Calculated properties

[DFT-r2SCAN] Mg2SiSe4 (Fd-3m, No. 227): lowest optical phonon at the zone centre (negative if imaginary) = 74.32 cm⁻¹, birefringence (extraordinary less ordinary index) = 0.000
[DFT-PBEsol] intermetallic W3Rh5 (Amm2, No. 38), at 3 GPa: lowest optical phonon at the zone centre (negative if imaginary) = 103.2 cm⁻¹